First-principles data

Q: What does RPBE give for the zirconium vanadium telluride Zr$_{6}$VTe$_{2}$ (space group P$\bar{6}$2m, no. 189)?
A: The cell volume V (9 atoms) is 200.1 Å³.

Task: estimate the PET-OMAD-S (machine-learned potential) result for the molybdenum zinc antimonide MoZnSb (space group I4mm, no. 107).
Answer: unit cell volume 100.3 Å³ and number of atoms in the cell 6

Task: estimate the DFT (LDA) result for CuPt-ordered In$_{2}$PAs.
Answer: unit-cell volume (hexagonal axes, 12 atoms) 314.9 Å³

Q: What does DFT-PBEsol give for the lithium mercury gallium telluride LiHg$_{2}$GaTe$_{4}$ (space group I$\bar{4}$2m, no. 121)?
A: The unit cell volume (16 atoms) is 510.2 Å³ and the volume per atom is 31.88 Å³.